Simulation summary

When ZnCo5Sc2B2 in P4/mbm is calculated with r²SCAN, the Drude plasma energy ħΩ_p is 2.17 eV, the v_F,rms is 2.56 ×10⁵ m/s, the figure of merit ρ_0λ is 27.9 ×10⁻¹⁶ Ω m², the min. plasma freq. is 1.82 eV, the ħω_p (max) is 2.74 eV and the resistivity–mean free path product along the best axis is 17.7 ×10⁻¹⁶ Ω m².
We ran r²SCAN on Pt4Mg in Imma and found that its Drude plasma energy ħΩ_p is 5.07 eV, its v_F,rms is 5.01 ×10⁵ m/s, its figure of merit ρ_0λ is 10.8 ×10⁻¹⁶ Ω m², its min. plasma freq. is 3.84 eV, its ħω_p (max) is 6.08 eV and its resistivity–mean free path product along the best axis is 8.58 ×10⁻¹⁶ Ω m².
When HfNi2Al5 in I4/mmm is calculated with r²SCAN, the Drude plasma energy ħΩ_p is 4.32 eV, the v_F,rms is 6.05 ×10⁵ m/s, the figure of merit ρ_0λ is 16.3 ×10⁻¹⁶ Ω m², the min. plasma freq. is 2.93 eV, the ħω_p (max) is 4.87 eV and the resistivity–mean free path product along the best axis is 13.0 ×10⁻¹⁶ Ω m².
When TaRh in P4/mmm is calculated with r²SCAN, the Drude plasma energy ħΩ_p is 7.48 eV, the v_F,rms is 6.90 ×10⁵ m/s, the figure of merit ρ_0λ is 6.29 ×10⁻¹⁶ Ω m², the min. plasma freq. is 7.41 eV, the ħω_p (max) is 7.60 eV and the resistivity–mean free path product along the best axis is 6.21 ×10⁻¹⁶ Ω m².